{"compound": "Sr₂MgGa₃Al₄", "space_group": "C222", "system": "Ba substituting for Sr (BaSr), 1 in 6", "method": "r2SCAN+SOC", "DOS near EF (about ±0.4 eV) [states/eV per atom]": 0.242}
{"compound": "TiMo₃Si₂C₆", "space_group": "P3m1", "system": "+0.75% uniaxial strain along [0001]", "method": "HSE06", "DOS near EF (about ±0.4 eV) [states/eV per atom]": 0.304, "elastic strain energy [meV per atom]": 0.708, "longitudinal stress in uniaxial tension (+) or compression (−) [GPa]": 2.430}
{"compound": "Nb₄Pt", "space_group": "C2/m", "method": "optB88-vdW", "DOS near EF (about ±0.4 eV) [states/eV per atom]": 0.869}
{"compound": "Mg2Pd8Zn", "space_group": "P4/mmm", "system": "Cd substituting for Pd (site 1 of 3), 1 in 32", "method": "GGA-PBEsol", "DOS near EF (about ±0.4 eV) [states/eV per atom]": 0.678}
{"compound": "UPdSb₂", "space_group": "P4/nmm", "system": "Pb substituting for Sb (PbSb) (4-fold site), 1 in 16", "method": "SOGGA11", "DOS near EF (about ±0.4 eV) [states/eV per atom]": 1.750, "spin polarisation near the Fermi level [%]": 2.38, "total magnetization of the cell [μB]": 0.532, "largest atomic spin magnetic moment [μB]": 1.740}
{"compound": "Ca2Cu4ZnSi3", "space_group": "P-4m2", "method": "LDA", "DOS near EF (about ±0.4 eV) [states/eV per atom]": 0.395}
{"compound": "HfMo₃Se₂Te₆", "space_group": "P3m1", "method": "LAK", "DOS near EF (about ±0.4 eV) [states/eV per atom]": 0.205}
{"compound": "Cu₃In₂GaTe₆", "space_group": "Cm", "method": "HSEsol", "DOS near EF (about ±0.4 eV) [states/eV per atom]": 0.052, "mixing energy relative to CuGaTe₂ and CuInTe₂ in the R3m structure [meV per atom]": -0.531}
{"compound": "AlRu", "space_group": "P21/m", "system": "on the lattice of AlCu", "method": "GGA-PBEsol", "remark": "doubtful: a control may not isolate what it is meant to, or may not be quite as described", "DOS near EF (about ±0.4 eV) [states/eV per atom]": 0.753, "orientationally averaged unscreened plasma frequency [eV]": 4.994, "directionally averaged resistivity–mean free path product [10⁻¹⁶ Ω m²]": 8.565}
{"compound": "Ta₃Rh₅", "space_group": "Cmmm", "method": "HSE06", "DOS near EF (about ±0.4 eV) [states/eV per atom]": 0.490}
{"compound": "Y₄Ni₂InSn₄", "space_group": "P1̄", "system": "neutral In interstitial (Inᵢ), 33-atom cell", "method": "vdW-DF-cx", "DOS near EF (about ±0.4 eV) [states/eV per atom]": 0.527}
{"compound": "ScRh2NiB", "space_group": "P4/mmm", "method": "AM05", "remark": "doubtful: the average over energy may be far from the value at the Fermi level itself, and can even change the other way", "DOS near EF (about ±0.4 eV) [states/eV per atom]": 0.179}
{"compound": "TaTiW₂Mo₂", "space_group": "I4/mmm", "method": "r²SCAN", "DOS near EF (about ±0.4 eV) [states/eV per atom]": 0.782}
{"compound": "MgTi2O4", "space_group": "I41/amd", "method": "r2SCAN+rVV10", "DOS near EF (about ±0.4 eV) [states/eV per atom]": 0.579}
{"compound": "SrGaBi", "space_group": "Pnma", "method": "HISS+SOC", "DOS near EF (about ±0.4 eV) [states/eV per atom]": 0.135}
{"compound": "Au₂Ag₇InSn₂", "space_group": "Amm2", "system": "neutral Ag antisite on the Au site (AgAu), 36-atom cell", "method": "rVV10", "DOS near EF (about ±0.4 eV) [states/eV per atom]": 0.307}
{"compound": "A15 Nb₃Ir", "system": "Sc substituting for Nb (ScNb), 1 in 24", "method": "r²SCAN", "DOS near EF (about ±0.4 eV) [states/eV per atom]": 0.649}
{"compound": "Ti₂Pt₃Pd₃", "space_group": "P6₃/mmc", "method": "optB88-vdW", "DOS near EF (about ±0.4 eV) [states/eV per atom]": 0.443}
{"compound": "ZrS", "space_group": "P4/nmm", "system": "Mg substituting for Zr, 1 in 16", "method": "HISS", "DOS near EF (about ±0.4 eV) [states/eV per atom]": 0.386}
{"compound": "PtPd₅Cu₆", "space_group": "Cmmm", "method": "GGA-PBEsol", "DOS near EF (about ±0.4 eV) [states/eV per atom]": 1.123, "G_Hill [GPa]": 51.53, "Young's modulus (Voigt–Reuss–Hill average) [GPa]": 141.9, "Poisson's ratio from the Hill-averaged bulk and shear moduli": 0.377, "polycrystalline longitudinal sound velocity [km s⁻¹]": 4.702, "aggregate shear-wave velocity VS [km s⁻¹]": 2.092}
{"compound": "ordered InP₀.₅As₀.₅", "space_group": "P4/mmm", "system": "Sb substituting for As (SbAs), 1 in 8", "method": "BEEF-vdW", "DOS near EF (about ±0.4 eV) [states/eV per atom]": 0.534}
{"compound": "Cr₄PdGaS₈", "space_group": "F4̄3m", "method": "r²SCAN", "DOS near EF (about ±0.4 eV) [states/eV per atom]": 0.372, "spin polarisation near the Fermi level [%]": 57.25, "largest atomic spin magnetic moment [μB]": 2.856}
{"compound": "AuAg₁₄Bi", "space_group": "Amm2", "method": "HSE03", "DOS near EF (about ±0.4 eV) [states/eV per atom]": 0.269}
{"compound": "VZnAl₂", "space_group": "I4̄m2", "method": "WC", "DOS near EF (about ±0.4 eV) [states/eV per atom]": 0.593}
{"compound": "ZrCuSi", "space_group": "Pnma", "system": "Li substituting for Cu (LiCu), 1 in 8", "method": "TASK", "DOS near EF (about ±0.4 eV) [states/eV per atom]": 0.383}
{"compound": "NbW₃S₄Se₄", "space_group": "P6̄m2", "system": "-3% biaxial strain in the (0001) plane", "method": "TM", "DOS near EF (about ±0.4 eV) [states/eV per atom]": 0.268}
{"compound": "In₇N₃P₃As", "space_group": "Cm", "system": "Si substituting for In (SiIn) (site 1 of 7), 14.3% Si", "method": "OFR2", "DOS near EF (about ±0.4 eV) [states/eV per atom]": 0.167}
{"compound": "Ti₂CoAl₃", "space_group": "P6₃/mmc", "method": "r²SCAN", "DOS near EF (about ±0.4 eV) [states/eV per atom]": 0.614, "spin polarisation near the Fermi level [%]": 5.51, "largest atomic spin magnetic moment [μB]": 0.783}
{"compound": "CuInSn", "space_group": "R3̄m", "system": "neutral Cu vacancy defect (VCu), 24-atom cell", "method": "HISS", "DOS near EF (about ±0.4 eV) [states/eV per atom]": 0.333}
{"compound": "Cr₂AlC MAX phase", "space_group": "P6₃/mmc", "system": "Ta substituting for Cr (TaCr), 1 in 16", "method": "LDA", "DOS near EF (about ±0.4 eV) [states/eV per atom]": 0.885, "total magnetization of the cell [μB]": 0.002, "largest atomic spin magnetic moment [μB]": 0.001}
{"compound": "NiAs-type SnCu", "space_group": "P63/mmc", "system": "Ga substituting for Sn, 1 in 16", "method": "r²SCAN", "DOS near EF (about ±0.4 eV) [states/eV per atom]": 0.278}
{"compound": "gamma-TiAl", "space_group": "P4/mmm", "system": "Pb substituting for Al, 1 in 16", "method": "GGA-PBEsol", "DOS near EF (about ±0.4 eV) [states/eV per atom]": 0.857}